Simulation summary

Compound, Space group, System, Theory, Remark, Result
Tl3CrSb3S8, R-3m, -, r2SCAN+rVV10, -, magnetic moment at the Cr site 2.64 μ_B
β-Al₀.₅In₀.₂₅Ga₁.₂₅O₃/β-(AlₓIn₁₋ₓ)₂O₃ (x = 0.75) interface on β-Al₀.₅In₀.₂₅Ga₁.₂₅O₃(2̄01), -, -, a dielectric-dependent hybrid with spin–orbit coupling, this method failed a lab check: barrier for holes, valence band discontinuity ΔEv (positive if higher in β-Al₀.₅In₀.₂₅Ga₁.₂₅O₃) 0.232 eV
BaCaZn₂Si₂, P3̄m1, -, DFT (r2SCAN), -, Si-site Vzz -0.75 ×10²¹ V/m²; silicon electric field gradient (EFG) asymmetry parameter 0.00
Ba₃Pd₃Cu, C2/m, -, DFT (r2SCAN), -, volume 28.1 A^3/atom
BaZnOTe, P6₃mc, -, r2SCAN+rVV10, -, high-frequency edge of the phonon DOS 579 cm-1; average phonon frequency ⟨ω⟩ 174 cm-1; Debye temperature from the mean phonon frequency 334 K; largest frequency gap in the phonon band structure 148 cm-1; ZPE 32.4 meV atom⁻¹; constant-volume specific heat capacity at 298 K 0.265 J/(g K)
Sc₂IrPd, P4/mmm, -, DFT (r2SCAN), -, ΔHf -1.03 eV atom⁻¹
I4/mcm CuAl2(101) on I-42d CuBSe2(110), -, -, r2SCAN+rVV10 with HSE06 band edges, this method failed a lab check: a barrier's change between two metals on one substrate, n-type barrier height 1.34 eV; p-type barrier height 1.01 eV
FePtAl₂, P4/mmm, -, DFT (r2SCAN), -, "C13 142.2 GPa; C33 352.9 GPa; C44 124.3 GPa; Voigt-Reuss-Hill Poisson ratio ν_VRH 0.288; speed of sound (longitudinal, polycrystalline) 5.840 km s⁻¹; transverse acoustic velocity vT in polycrystalline form 3.184 km s⁻¹"
SrCaLaSbO₆, Pc, evaluated at temperature T = 300 K, DFT (r2SCAN), -, phonon frequency below which 50% of the heat is carried 49 cm-1; phonon frequency below which 90% of the heat is carried 120 cm-1
LaMgFeAl₂, P4/mmm, -, DFT (r2SCAN), -, plasma frequency 2.44 eV; RMS Fermi velocity 3.97 ×10⁵ m/s; ρ0 × λ 34.1 ×10⁻¹⁶ Ω m²; plasma frequency along the direction where it is lowest 2.40 eV; maximum plasma frequency 2.53 eV; figure of merit ρλ along the optimal transport axis 34.1 ×10⁻¹⁶ Ω m²
SnGeS2, Pm, -, r2SCAN+rVV10, -, mdh* 0.61 m₀; VB effective density of states at 300 K 1.2e+19 cm⁻³; energy separation ΔE to the next valence band 1.38 eV
ScZrAg, C2/m, -, DFT (r2SCAN), -, ⟨V_Bader⟩(Sc) 12.9 Å^3; ⟨V_Bader⟩(Zr) 25.3 Å^3; ⟨V_Bader⟩(Ag) 25.3 Å^3